DFT results

When K3Cu3As2 in R-3m is calculated with r²SCAN, the bulk modulus B_0 is 27 GPa.

We ran r²SCAN on Co2Y5B6 in R-3m and found that its bulk modulus B_0 is 104 GPa.

When La3Cu in Cmcm is calculated with r²SCAN, the bulk modulus B_0 is 31 GPa.

We ran r²SCAN on potassium tantalate in Pm-3m (starting from the Pm-3m structure) and found that its bulk modulus B_0 is 210 GPa. In the lab, it shows a bulk modulus of 235 GPa (cubic perovskite, adiabatic).

When In7BiSb2Te6 in C2 is calculated with r²SCAN, the bulk modulus B_0 is 26 GPa.

We ran r²SCAN on Zn3Ca2 in Immm and found that its bulk modulus B_0 is 45 GPa.

When TiScMg in P3m1 is calculated with PBEsol, the bulk modulus B_0 is 62 GPa.

We ran r²SCAN+rVV10 on CuTeSe3 in P-1 and found that its bulk modulus B_0 is 21 GPa.

When Pd3CoSr4As4 in P6_3/mmc is calculated with PBEsol, the bulk modulus B_0 is 72 GPa.

We ran r²SCAN on BiCo2Mn4 in Cmcm and found that its bulk modulus B_0 is 46 GPa.

We ran r²SCAN+rVV10 on Y21CsB28Cl14 in P-3 and found that its bulk modulus B_0 is 40 GPa.

We ran PET-OMAD-S (machine-learned potential) on V2MgS2O4 in C2/m and found that its bulk modulus B_0 is 27 GPa.